Formula, Symmetry, Theory, Remark, Result
SrMg2Bi2, P-3m1, r²SCANh, -, conventional cell volume (Z = 1) 159.9 Å³
WTiBaO₆, No. 149, MS1, -, conventional cell volume 135.9 Å³; number of atoms in the cell 9
Re₂V₄Ti₄O₂₅, No. 2, r²SCAN+rVV10, -, conventional cell volume 531.0 Å³; number of atoms in the cell 35
barium aluminate, No. 40, MACE-MPA-0 (machine-learned potential), -, conventional cell volume (Z = 4) 432.7 Å³
SnSi₆C, No. 156, PET-MAD-S 1.6 (machine-learned potential), -, conventional cell volume (8 atoms) 153.1 Å³
SnAu₂HgTeS₃, No. 8, r²SCAN+rVV10, -, conventional cell volume (16 atoms) 415.7 Å³
InHF₂, No. 194, PBEsol, -, conventional cell volume 148.7 Å³; number of formula units Z 2; volume per atom 18.59 Å³
Mg₃Se₂Te, No. 9, HSE06, -, conventional cell volume 687.2 Å³; number of formula units Z 4
ordered SnS₀.₄Te₀.₆, No. 166, PET-OMAD-S (machine-learned potential), -, conventional cell volume (hexagonal axes) 835.2 Å³; number of atoms in the cell 30
SrCaIn2Al2Se8, P422, PET-MAD-S 1.6+D3(BJ) (machine-learned potential), -, conventional cell volume 382.8 Å³; number of formula units Z 1
BaSrTi2O6, P4/mmm, LDA, -, conventional cell volume 119.3 Å³; number of atoms in the cell 10
Ga₄P₂AsSb, No. 25, SevenNet-l3i5 (machine-learned potential), -, conventional cell volume 188.0 Å³; number of formula units Z 1
scandium oxybromide, No. 12, HSE06+D3(BJ), -, conventional cell volume (Z = 8) 456.1 Å³; volume per atom 19.00 Å³
gallium(III) selenide, No. 36, r²SCAN+D3(BJ), -, conventional cell volume (Z = 4) 464.8 Å³
Au₂TeS₂, No. 12, r²SCAN+rVV10, -, conventional cell volume 206.6 Å³; number of formula units Z 2; volume per atom 20.66 Å³
Ag₃Rb₂FrP₂, No. 166, r2SCAN, -, conventional cell volume (hexagonal axes) 716.9 Å³; number of formula units Z 3
ZrTaC₂, No. 12, r2SCAN, -, conventional cell volume 288.5 Å³; number of formula units Z 6
ReMoS₄, No. 187, PBE+D3(BJ), -, conventional cell volume 102.0 Å³; number of atoms in the cell 6
gadolinium monosilicide, No. 62, BEEF-vdW, -, conventional cell volume 179.8 Å³; number of formula units Z 4; volume per atom 22.47 Å³
CaNdZnTaO6, F-43m, PBE, -, conventional cell volume 510.2 Å³; number of formula units Z 4
Zn₃SeC₃, No. 187, r2SCAN, -, conventional cell volume 91.26 Å³; number of atoms in the cell 7; volume per atom 13.04 Å³
Ba₂CdB₂O₆, No. 166, r2SCAN, -, conventional cell volume (hexagonal axes) 448.5 Å³; number of formula units Z 3
AsTe, No. 12, vdW-DF-cx, -, conventional cell volume (8 atoms) 217.0 Å³
CoFeCrSi, No. 216, PBE, doubtful, conventional cell volume (Z = 4) 181.0 Å³
PAsO₄, No. 62, rev-vdW-DF2, -, conventional cell volume 300.6 Å³; number of formula units Z 4; volume per atom 12.53 Å³
MoWTe₄, No. 160, rVV10, -, conventional cell volume (hexagonal axes) 480.7 Å³; number of formula units Z 3
Au₂USi₂, No. 139, r2SCAN, -, conventional cell volume 187.5 Å³; number of atoms in the cell 10; volume per atom 18.75 Å³
Mn₂Cd₂SeTe₃, No. 156, r2SCAN, -, conventional cell volume (8 atoms) 255.9 Å³
IrPd2NiSi2, P3m1, PBEsol, -, conventional cell volume (6 atoms) 82.64 Å³
(C₂H₈N)₂(Br₂)Br₂, No. 12, HSE06+D3, -, conventional cell volume (52 atoms) 619.3 Å³
CoSn, P6/mmm, PBEsol, -, conventional cell volume (Z = 3) 98.34 Å³
chalcopyrite silver aluminum telluride, -, HSE06+D3, -, conventional cell volume 467.4 Å³; number of atoms in the cell 16